[r²SCAN] CuZn₂(PO₄)₂ (P1̄): shear modulus = 45.7 GPa, Young's modulus = 119 GPa, Poisson ratio = 0.30, density = 4.44 g/cm³, hydrostatic bulk modulus = 92.0 GPa, universal anisotropy index = 0.86
[r²SCAN] Ca2NiB10 (Pbam): volume = 10 Å³/atom
[r²SCAN] Cu₄Te₂SeS (I4̄2m): daylight through a 10 nm film = 85 %, width of hyperbolic range = 0.00 eV, mean interband ε2 from 800 to 2500 nm = 24
[r²SCAN] NaCl-type DySe (remark: metallic, and in good metals electrons carry most of the heat): bulk over shear modulus = 2.51, longitudinal sound speed = 4.01 km/s, transverse sound speed = 2.05 km/s, mean sound speed = 2.29 km/s, Debye temperature = 238 K, minimum lattice thermal conductivity = 0.55 W/(m K)
[r²SCAN] MnGaGe (P4/nmm), dilute-limit Pd incorporation (remark: it replaces Mn; with a chemical potential of -0.4 eV for the replaced atom): heat of solution from its element = -0.71 eV
[r²SCAN] Sr₂Pd₃Au₄ (Fmmm): interband ε2 (0.5 eV) = 17, interband ε2 (0.75 eV) = 27, interband ε2 (1 eV) = 30, interband ε2 (1.25 eV) = 28, interband ε2 (1.5 eV) = 28, interband ε2 (2 eV) = 19
[phonons at Γ and the response to a field (r²SCAN)] LiInO₂ (I4₁/amd): static permittivity, as AMSET was given it = 21.8, polar phonon's effective energy = 63 meV
[LDA] PtSnO (P3m1) (remark: without LO-TO splitting): highest zone-center phonon = 367 cm-1
[AFQMC on cohesion (against r²SCAN)] YAgOTe (P4/nmm): correction by AFQMC to the cohesive energy = 0.08 eV per atom
[r²SCAN+U shifted to the HSE06 gap] CaMnF₄ (C2/c): onset of direct absorption at 1 per μm = 6.82 eV, calculated onset above band gap = 1.45 eV, onset of direct absorption at 10 per μm = 9.04 eV, direct absorption at 589 nm = 0.00 per μm, efficiency of an ideal solar cell 0.5 μm thick by direct absorption = 0.0 %
[r²SCAN] Ti₂GaAl₂ (P4/m): elastic constant (C11) = 222 GPa, elastic constant (C12) = 67.7 GPa, elastic constant (C13) = 77.0 GPa, elastic constant (C33) = 186 GPa, elastic constant (C44) = 115 GPa, elastic constant (C66) = 73.7 GPa
[PBEsol+DMFT at 600 K with a fixed double counting, paramagnetic] Ni₃Pd₇ (C2/m): paramagnet's gap by DMFT = 0.0 eV, instantaneous local moment by DMFT = 1.067 μB, lasting local moment by DMFT = 0.75 μB
[r²SCAN] LiBa5Nb4O15 (R-3m): states at the Fermi level per eV per atom of its element (Ba 5d) = 0.021, states at the Fermi level per eV per atom of its element (Nb 4d) = 0.53, states at the Fermi level per eV per atom of its element (O 2p) = 0.030
[HSE06 with spin-orbit coupling] Cu₂GaBS₄ (I4̄): excess of the least direct gap over the band gap by HSE06 with spin-orbit coupling = 0.00 eV, narrowing of HSE06's band gap by spin-orbit coupling = 0.00 eV
[r²SCAN] Mn₆FeZnN₂ (P4/mmm): formation energy = -0.3 eV/atom
[r²SCAN] YSc2AlS6 (R3), at 600 K: cubic forces at classical thermal displacements percent of harmonic = 25, four phonon percent of heat carrying phonons scattering = 8, tunnelling percent of conductivity = 24
[r²SCAN+rVV10] CsRbCaBr₄ (I4mm): electron density of states mass = 0.39 m_e, effective density of conduction states at 300 K = 6.1e+18 per cm³, distance to the next conduction band = 0.25 eV, hole mass = 4.2 m_e, hole density of states mass = 5.7 m_e, effective density of valence states at 300 K = 3.4e+20 per cm³
[r²SCAN] Cs₂SrSnTe₄ (I4̄2m): lowest optical phonon at the zone centre (negative if imaginary) = 42.63 cm⁻¹
[r²SCAN+rVV10] C₁₄H₁₀HgN₆S₂ (C2/c), (201̄) surface, terminated by CNS (out of CHNS) over H (out of CH₂), H (out of CH), a half layer of C, a half layer of C, Hg, HN, a half layer of C, a half layer of C, CHNS, C (out of CH), CH (out of CH₂) and 2 N and, on the other side, terminated by H (out of CH₂) over H (out of CH), a half layer of C, a half layer of C, HN, a half layer of C, a half layer of C, CHNS, C (out of CH), CH (out of CH₂), 2 N, CH₂, CH, H (out of CHNS) and 2 C: filled surface states above valence top = 0.21 eV, empty surface states below conduction bottom = 0.21 eV, mean tensile surface stress averaged over directions = 0.0 N/m
[HSEsol] orthorhombic CuGeO₃ (remark: of the electrons alone, at long wavelengths): refractive index = 1.84, birefringence = 0.170
[r²SCAN] RuB₂ (Pmmn): superconducting temperature at other mu star (0.10) = 1.2 K, superconducting temperature at other mu star (0.16) = 0.16 K
[r²SCAN] Li₃CrU₂S₆ (P1̄): electron effective mass = 5.00 m_e
[r²SCAN with spin–orbit coupling] SrYCuTe₂S (Cmcm) (remark: The undoped crystal's own electrons and holes change the coefficient by 10 μV/K or more up to 10¹⁸ per cm³ at 900 K, and the second set's often at heavier doping and lower temperature too. Those values hang on the gap, and on giving electrons and holes the same relaxation time. r2SCAN usually makes a gap too narrow. HSE06 gives these bands a gap of 1.04 eV): undoped Seebeck coefficient (600 K) = -54 μV/K, undoped Seebeck coefficient (900 K) = -54 μV/K
[r²SCAN] Rb₂Tl₂SnBr₆ (C2/m): r2SCAN gap without the coupling = 2.81 eV
[r²SCAN] W₁₀Ge₂C₉ (P6̄m2): volume = 11 Å³/atom
[PBEsol] Mg3Ta2O8 (R-3m): lowest optical phonon at the zone centre (negative if imaginary) = 103.3 cm⁻¹, mean electronic relative permittivity = 3.495, long-wavelength refractive index (mean over directions) = 1.869, birefringence (extraordinary less ordinary index) = 0.033
[r²SCAN] Sc₈Se (P6̄2m): bulk modulus = 62 GPa
[OFR2] K₂FeRuO₆ (Fm3̄m), 1:1 superlattice: magnetic moment = 0.4 μB/atom
[HSE06] HfPd₂Au₄ (C2/m): calculated band gap = 0.0 eV
[r²SCAN+rVV10] CdZnTe₂(112) (P4̄m2) [zincblende (110)] deposited on AgInTe₂(110) (I4̄2d), fit 2: work of separation = 0.76 J/m², shortest distance across = 2.63 Å, interface dipole = -0.04 eV
[AM05] Mg₃GaN (Pm3̄m) (remark: without LO-TO splitting): highest zone-center phonon = 496 cm-1
[r²SCAN with spin–orbit coupling] antiperovskite Fe3SnC (Pm-3m): orbital moments (spins along [111], Sn) = -0.002 μB, orbital moments (spins along [1 −1 0], Fe) = 0.050 μB, orbital moments (spins along [1 −1 0], Sn) = 0.000 μB